Simulation summary

According to r2SCAN+rVV10, Y2Ag2Te3S (space group Cm) has a bulk over shear modulus of 2.15, a longitudinal sound speed of 3.74 km/s, a transverse sound speed of 2.00 km/s, a mean sound speed of 2.24 km/s, a Debye temperature of 222 K and a minimum lattice thermal conductivity of 0.48 W/(m K).

According to r2SCAN+rVV10, cubic vacancy-ordered double perovskite rubidium hexaiodostannate has a bulk over shear modulus of 2.08, a longitudinal sound speed of 2.28 km/s, a transverse sound speed of 1.24 km/s, a mean sound speed of 1.38 km/s, a Debye temperature of 118 K and a minimum lattice thermal conductivity of 0.22 W/(m K).